Cu3Al4PS6 (space group R3) was studied in DFT (r2SCAN), where its unit cell volume (hexagonal axes) equals 782.9 Å³, its number of formula units Z equals 3 and its volume per atom equals 18.64 Å³. ordered Ba0.5Ca0.5Zn0.5Cd0.5 (space group F-43m, cubic) was studied in vdW-DF-cx, where its unit cell volume (16 atoms) equals 479.8 Å³. CoTm3Si2 (space group Pnma, orthorhombic) was studied in DFT (r2SCAN), where its unit cell volume (Z = 4) equals 493.0 Å³. Au3Rh (space group Pm-3m, cubic) was studied in PET-OMAD-S (machine-learned potential), where its unit cell volume (Z = 1) equals 63.93 Å³. Within DFT (LDA), In3GaAlP4As (space group Cm) is found to have a unit cell volume of 463.9 Å³ and a number of formula units Z of 2. Within DFT (r2SCAN), Hf4CN3 (space group P63mc, hexagonal) is found to have a unit cell volume of 189.6 Å³ and a number of atoms in the cell of 16. Zn2AuPtLa (space group P4/nmm, tetragonal) was studied in PET-OMAD-S (machine-learned potential) (remark: doubtful: it relaxed to a cell whose proportions differ from the given one's by over 8%), where its unit cell volume equals 194.0 Å³ and its number of atoms in the cell equals 10. NiAlCo (space group P3m1, trigonal) was studied in vdW-DF-cx, where its unit cell volume equals 34.70 Å³ and its number of formula units Z equals 1. Y2PtSe5 (space group P-1) was studied in r2SCAN+rVV10, where its unit cell volume (16 atoms) equals 367.7 Å³ and its volume per atom equals 22.98 Å³. Within DFT (r2SCAN), Rh5LaSbP2 (space group P4/mmm, tetragonal) is found to have a unit cell volume of 165.2 Å³, a number of atoms in the cell of 9 and a volume per atom of 18.35 Å³. Within rVV10, MoNbS4 (space group Cm, monoclinic) is found to have a unit cell volume (Z = 2) of 229.3 Å³. Within DFT (PBEsol), Os3As2 (space group P-3m1, trigonal) is found to have a unit cell volume (Z = 1) of 76.36 Å³.